DFT results

According to DFT (PBEsol), HoSb2O4Cl (P4/mmm) has a cell volume (8 atoms) of 121.3 Å³ and a volume per atom of 15.17 Å³.
At the DFT (PBEsol) level, ZrMg4GeO8 (C2/m) shows a unit cell volume of 311.4 Å³ and a number of atoms in the cell of 28.
At the DFT (PBE) level, WTaO4 (P-421m) shows a cell volume of 140.8 Å³ and a number of atoms in the cell of 12.
At the PET-OMat-S (machine-learned potential) level, ω-Zr (P6/mmm) shows a unit-cell volume of 69.51 Å³ and a number of atoms in the cell of 3.
At the r2SCAN+rVV10 level, HfO(NO3)2 (hafnium oxynitrate) (Immm) shows a conventional cell volume of 268.2 Å³ and a number of atoms in the cell of 20.
According to DFT (PBEsol), TaRhO4 (I41md) has a cell volume V of 267.0 Å³ and a number of atoms in the cell of 24.
At the HSEsol level, GeCu3 (P63/mmc) shows a unit cell volume of 98.23 Å³ and a number of atoms in the cell of 8.
At the rVV10 level, InHgTeI (P3m1) shows a conventional cell volume of 150.9 Å³ and a number of atoms in the cell of 4.
According to r2SCAN+D4, Zn2(TeO3)Cl2 (Pccn) has a volume of the conventional unit cell (Z = 8) of 1222 Å³.
At the DFT (PBEsol) level, TiHfMgO5 (Amm2) shows a conventional cell volume (32 atoms) of 390.8 Å³.
At the r2SCAN meta-GGA level, InI (Cmcm) shows a unit cell volume (Z = 4) of 302.2 Å³.
At the r2SCAN meta-GGA level, Au3Mg2Ba (Cmcm) shows a cell volume (Z = 4) of 577.0 Å³.
According to DFT (PBEsol), Sc2Ti2CBi2 (I4/mmm) has a cell volume (14 atoms) of 266.0 Å³.
According to PW91, SnAg2Au (P-6m2) has a unit cell volume (Z = 1) of 90.75 Å³.
At the PET-OMAD-S (machine-learned potential) level, ScLaSi (I4/mmm) shows a unit cell volume (12 atoms) of 291.8 Å³.
At the PET-OMat-S (machine-learned potential) level, InGa3Sb4 (Amm2) shows a unit cell volume of 506.7 Å³, a number of formula units Z of 2 and a volume per atom of 31.67 Å³.